DFT results

[r2SCAN meta-GGA] As7 F1 Nd8 O31 Po1 in P1, no. 1: unit cell volume = 659.5 Å³, number of atoms in the cell = 48, volume per atom = 13.74 Å³
[PBE+D3(BJ)] Hf2 S1 Se3 in P3m1, no. 156: unit cell volume = 141.2 Å³, number of atoms in the cell = 6, volume per atom = 23.54 Å³